First-principles data

With r²SCAN, we obtain for NaPdIn (Cmcm, orthorhombic) a magnetic moment per atom of 0.0 μ_B/atom.
With PET-OMat-S+D3(BJ) (machine-learned potential), we obtain for a 2D form of CuGaI4 (C2/m, monoclinic) (2-layer stack) an energy of cleavage of 0.3 J m-2.